{"formula": "TlV4O8", "sg": "Cm", "xc": "r2SCAN+U", "maximum atomic magnetic moment μ_max [μB]": 1.40, "saturation magnetisation μ_0M_s [T]": 0.39, "energy of the lowest non-ferromagnetic order relative to the ferromagnetic state [meV per magnetic atom]": 4}
{"formula": "CoScCl", "sg": "No. 164", "xc": "r2SCAN+rVV10", "remark": "the magnetic order is undecided", "maximum atomic magnetic moment μ_max [μB]": 1.53, "saturation magnetisation μ_0M_s [T]": 0.22, "absolute DOS spin polarization at E_F [%]": 39, "energy of the lowest non-ferromagnetic order relative to the ferromagnetic state [meV per magnetic atom]": 0.0}
{"formula": "NaWN₂", "sg": "No. 194", "xc": "DFT (r2SCAN)", "remark": "the magnetic order is undecided", "maximum atomic magnetic moment μ_max [μB]": 0.19, "saturation magnetisation μ_0M_s [T]": 0.14, "absolute DOS spin polarization at E_F [%]": 66, "energy of the lowest non-ferromagnetic order relative to the ferromagnetic state [meV per magnetic atom]": 0.0}
{"formula": "ordered NiCoSe₀.₅S₃.₅", "sg": "No. 1", "xc": "DFT (r2SCAN)", "maximum atomic magnetic moment μ_max [μB]": 1.25, "energy of the lowest non-ferromagnetic order relative to the ferromagnetic state [meV per magnetic atom]": -28}
{"formula": "Fe₄Ga₂O₉", "sg": "No. 9", "xc": "r2SCAN+U", "maximum atomic magnetic moment μ_max [μB]": 3.93, "saturation magnetisation μ_0M_s [T]": 0.00, "energy of the lowest non-ferromagnetic order relative to the ferromagnetic state [meV per magnetic atom]": -162}
{"formula": "Cs₅Tl₃Ni₈Cr₁₂O₄₈", "sg": "No. 1", "xc": "r2SCAN+U", "remark": "the magnetic order is undecided", "maximum atomic magnetic moment μ_max [μB]": 1.70, "saturation magnetisation μ_0M_s [T]": 0.04, "energy of the lowest non-ferromagnetic order relative to the ferromagnetic state [meV per magnetic atom]": -1}
{"formula": "trinickel bis(orthophosphate) (Ni₃(PO₄)₂)", "sg": "No. 64", "xc": "r2SCAN+U", "remark": "the magnetic order is undecided", "maximum atomic magnetic moment μ_max [μB]": 1.72, "saturation magnetisation μ_0M_s [T]": 0.19, "energy of the lowest non-ferromagnetic order relative to the ferromagnetic state [meV per magnetic atom]": -3}
{"formula": "CoWBO₆", "sg": "No. 126", "xc": "r2SCAN+U", "maximum atomic magnetic moment μ_max [μB]": 2.98, "saturation magnetisation μ_0M_s [T]": 0.00, "energy of the lowest non-ferromagnetic order relative to the ferromagnetic state [meV per magnetic atom]": -79}
{"formula": "KMgMnF₆", "sg": "No. 66", "xc": "r2SCAN+U", "maximum atomic magnetic moment μ_max [μB]": 3.31, "saturation magnetisation μ_0M_s [T]": 0.00, "energy of the lowest non-ferromagnetic order relative to the ferromagnetic state [meV per magnetic atom]": -4}
{"formula": "Cu₃SnO₄", "sg": "No. 12", "xc": "r2SCAN+U+rVV10", "maximum atomic magnetic moment μ_max [μB]": 0.68, "saturation magnetisation μ_0M_s [T]": 0.00, "energy of the lowest non-ferromagnetic order relative to the ferromagnetic state [meV per magnetic atom]": -5}
{"formula": "VSbO4", "sg": "I41md", "xc": "r2SCANh", "maximum atomic magnetic moment μ_max [μB]": 1.53, "saturation magnetisation μ_0M_s [T]": 0.36, "energy of the lowest non-ferromagnetic order relative to the ferromagnetic state [meV per magnetic atom]": 2}
{"formula": "MgMnAl₂O₆", "sg": "No. 146", "xc": "r2SCAN+U", "remark": "the magnetic order is undecided", "maximum atomic magnetic moment μ_max [μB]": 2.65, "saturation magnetisation μ_0M_s [T]": 0.39, "energy of the lowest non-ferromagnetic order relative to the ferromagnetic state [meV per magnetic atom]": 0.0}
{"formula": "Fe₂₁O₂₃", "sg": "No. 1", "xc": "r2SCAN+U", "maximum atomic magnetic moment μ_max [μB]": 3.94, "saturation magnetisation μ_0M_s [T]": 0.00, "energy of the lowest non-ferromagnetic order relative to the ferromagnetic state [meV per magnetic atom]": -45}
{"formula": "CuPt₃CrS₅", "sg": "No. 156", "xc": "r2SCAN+rVV10", "maximum atomic magnetic moment μ_max [μB]": 2.63, "saturation magnetisation μ_0M_s [T]": 0.17, "absolute DOS spin polarization at E_F [%]": 30, "energy of the lowest non-ferromagnetic order relative to the ferromagnetic state [meV per magnetic atom]": 385}
{"formula": "FeCoRhSbAs4", "sg": "P1", "xc": "r2SCAN+rVV10", "maximum atomic magnetic moment μ_max [μB]": 2.08, "saturation magnetisation μ_0M_s [T]": 0.01, "absolute DOS spin polarization at E_F [%]": 41, "energy of the lowest non-ferromagnetic order relative to the ferromagnetic state [meV per magnetic atom]": -61}
{"formula": "TaW₁₇TcS₃₅", "sg": "No. 8", "xc": "r2SCAN+rVV10", "maximum atomic magnetic moment μ_max [μB]": 2.97, "saturation magnetisation μ_0M_s [T]": 0.00, "energy of the lowest non-ferromagnetic order relative to the ferromagnetic state [meV per magnetic atom]": -5}